compound	space group	functional	result
Mn2GaC MAX phase	P63/mmc	r2SCAN	conventional cell volume (8 atoms) 90.32 Å³
hexagonal C40 TiSi2	-	PET-OMat-S (machine-learned potential)	conventional cell volume 127.3 Å³; number of formula units Z 3; volume per atom 14.15 Å³
MnF2	I4/m	r2SCAN+U	conventional cell volume 398.4 Å³; number of atoms in the cell 24
SmTbEr2N4	P2/m	r2SCAN	conventional cell volume (Z = 1) 118.1 Å³
Tl3Br7Cl	Cm	r2SCAN+rVV10	conventional cell volume 705.5 Å³; number of formula units Z 2
Ti	P6/mmm	EAM (force field)	conventional cell volume (3 atoms) 52.47 Å³
rhombohedral intermetallic Ti2MoCo6Ni3	R3m	r2SCAN	conventional cell volume (hexagonal axes) 404.4 Å³; number of formula units Z 3
triclinic sodium lithium iron oxide (Na2Li3Fe5O10)	P-1	r2SCAN+U	conventional cell volume 785.6 Å³; number of formula units Z 4; volume per atom 9.820 Å³
half-Heusler LaPtBi	F-43m	PBE	conventional cell volume (Z = 4) 338.9 Å³
orthorhombic barium indium iodide (Ba2InI)	Cmcm	r2SCAN+rVV10	conventional cell volume (16 atoms) 675.7 Å³
CaFe5As3	P21/m	r2SCAN	conventional cell volume (18 atoms) 272.0 Å³; volume per atom 15.11 Å³
tetragonal strontium lead bromide (SrPbBr4)	P4/nmm	r2SCAN+D3(BJ)	conventional cell volume (Z = 2) 383.2 Å³
15R-SiC	-	SevenNet-0+D3(BJ) (machine-learned potential)	conventional cell volume (hexagonal axes) 308.1 Å³; number of atoms in the cell 30
tetragonal Ga5As4P	I-4m2	r2SCAN+rVV10	conventional cell volume 439.8 Å³; number of atoms in the cell 20; volume per atom 21.99 Å³
trigonal scandium silver carbide (Sc2Ag2C)	P-3m1	r2SCAN	conventional cell volume 87.45 Å³; number of formula units Z 1
rhombohedral Al2AsBi	R3m	PET-MAD-S 1.6 (machine-learned potential)	conventional cell volume (hexagonal axes, Z = 3) 328.9 Å³; volume per atom 27.41 Å³